Simulation summary

Within HSE06, KZnSb in P$\bar{6}$m2 is found to have a volume of the conventional unit cell of 96.54 Å³, a number of atoms in the cell of 3 and a volume per atom of 32.18 Å³.
Bi$_2$S$_2$Te in C2/m was studied in rev-vdW-DF2, where its volume of the conventional unit cell (10 atoms) equals 293.3 Å³ and its volume per atom equals 29.33 Å³.
Within PBEsol, Ba3SrCaO5 in Cm is found to have a volume of the conventional unit cell of 370.5 Å³ and a number of formula units Z of 2.
Ca$_2$Cu$_2$O$_5$ in Pna2$_1$ was studied in r2SCAN, where its volume of the conventional unit cell (Z = 4) equals 462.6 Å³.
Cd$_2$Zn$_4$Se$_3$S$_3$ in P1 was studied in r2SCAN, where its volume of the conventional unit cell equals 274.5 Å³ and its number of atoms in the cell equals 12.
Within r2SCAN, MoNi3P2 in Pmc21 is found to have a volume of the conventional unit cell of 138.8 Å³ and a number of formula units Z of 2.
ZnIn$_2$SnP$_4$ in I$\bar{4}$2m was studied in PBEsol, where its volume of the conventional unit cell (Z = 2) equals 381.0 Å³ and its volume per atom equals 23.81 Å³.
Within r2SCAN, Pb$_4$ZnSnHg$_2$Te$_8$ in C2/m is found to have a volume of the conventional unit cell of 1004 Å³ and a number of formula units Z of 2.
ordered SnS$_{0.5}$Se$_{0.5}$ in P2$_1$/c was studied in PET-MAD-S 1.6 (machine-learned potential) (remark: doubtful: it relaxed to a cell whose proportions differ from the given one's by over 8%), where its volume of the conventional unit cell equals 428.1 Å³, its number of atoms in the cell equals 16 and its volume per atom equals 26.76 Å³.
Within LDA, Si$_5$GeC$_4$ in Imm2 is found to have a volume of the conventional unit cell of 234.7 Å³ and a number of formula units Z of 2.
Within SCAN, MgCdAsCl in P$\bar{6}$m2 is found to have a volume of the conventional unit cell of 100.5 Å³, a number of atoms in the cell of 4 and a volume per atom of 25.12 Å³.
Within r2SCAN, Sc$_2$Ge$_2$Te$_5$ in Cm is found to have a volume of the conventional unit cell of 528.6 Å³ and a number of atoms in the cell of 18.
ScZrTi$_2$Bi$_2$ in I4mm was studied in TM, where its volume of the conventional unit cell equals 258.3 Å³, its number of formula units Z equals 2 and its volume per atom equals 21.52 Å³.
PtO(SeO$_4$) in I$\bar{4}$ was studied in r2SCAN+rVV10, where its volume of the conventional unit cell (56 atoms) equals 675.4 Å³ and its volume per atom equals 12.06 Å³.
Ga$_4$P$_2$AsSb in R3m was studied in PBE, where its volume of the conventional unit cell (hexagonal axes) equals 570.1 Å³ and its number of atoms in the cell equals 24.
Within r2SCAN+rVV10, Cd3Hg3Se2TeS3 in Cm is found to have a volume of the conventional unit cell (24 atoms) of 668.9 Å³.
NiHCl4 in P-1 was studied in r2SCAN+U+rVV10, where its volume of the conventional unit cell (Z = 2) equals 257.6 Å³.
Hf$_3$VN$_4$ in P$\bar{6}$m2 was studied in MACE-MPA-0 (machine-learned potential), where its volume of the conventional unit cell equals 87.65 Å³ and its number of atoms in the cell equals 8.
Within r2SCAN, ZnBe5N4 in P-3m1 is found to have a volume of the conventional unit cell of 150.6 Å³ and a number of formula units Z of 2.
Within r2SCAN, Mn2Fe21B6 in Fm-3m is found to have a volume of the conventional unit cell (116 atoms) of 1217 Å³.
CsK4H5 in C2/m was studied in LDA, where its volume of the conventional unit cell (20 atoms) equals 442.6 Å³ and its volume per atom equals 22.13 Å³.
CuGaSn in F$\bar{4}$3m was studied in rev-vdW-DF2, where its volume of the conventional unit cell equals 233.4 Å³ and its number of atoms in the cell equals 12.
BiTaO4 in Cmc21 was studied in r2SCAN, where its volume of the conventional unit cell equals 333.5 Å³, its number of formula units Z equals 4 and its volume per atom equals 13.90 Å³.
Within SevenNet-0 (machine-learned potential), Be4SeO3 in P-43m is found to have a volume of the conventional unit cell of 76.24 Å³ and a number of formula units Z of 1.
Within r2SCAN, In$_7$N$_2$P$_4$As in R3m is found to have a volume of the conventional unit cell (hexagonal axes, 42 atoms) of 968.0 Å³.
Within vdW-DF-cx, LaZrNO$_2$ in I2$_1$2$_1$2$_1$ is found to have a volume of the conventional unit cell of 281.4 Å³ and a number of formula units Z of 4.
Fe$_3$SnS$_2$ in P6$_3$/mmc was studied in r2SCAN+rVV10, where its volume of the conventional unit cell (12 atoms) equals 214.4 Å³.
Within MACE-MPA-0 (machine-learned potential), Sn$_2$CSi$_9$ in P3 is found to have a volume of the conventional unit cell (Z = 1) of 245.5 Å³.
C$_2$H$_6$Cu in P2$_1$/c was studied in r2SCAN+D3(BJ), where its volume of the conventional unit cell equals 133.9 Å³, its number of formula units Z equals 2 and its volume per atom equals 7.437 Å³.
Pd$_6$Pt$_2$Bi in C2/m was studied in r2SCAN, where its volume of the conventional unit cell (Z = 2) equals 287.1 Å³.
Within PBEsol, GeSc$_2$Te$_4$ in I$\bar{4}$m2 is found to have a volume of the conventional unit cell of 390.9 Å³, a number of formula units Z of 2 and a volume per atom of 27.92 Å³.
Within SevenNet-0 (machine-learned potential), Ni$_2$SeTe$_2$ in P$\bar{1}$ is found to have a volume of the conventional unit cell of 207.7 Å³ and a number of atoms in the cell of 10.